First-principles data

Mn-Fe-Co compound Mn3FeCo4 (Pmm2) by DFT (PBEsol) => unit cell volume 80.38 Å³, number of formula units Z 1, volume per atom 10.05 Å³
Ga2Al3As5 (R3m) by r2SCAN meta-GGA => unit cell volume (hexagonal axes, 30 atoms) 684.6 Å³
barium gallium tin selenide Ba4Ga4SnSe12 (P-421c) by r2SCAN+rVV10 => unit cell volume 1211 Å³, number of atoms in the cell 42
V2CSn MAX phase by DFT (PBEsol) => unit cell volume (Z = 2) 105.2 Å³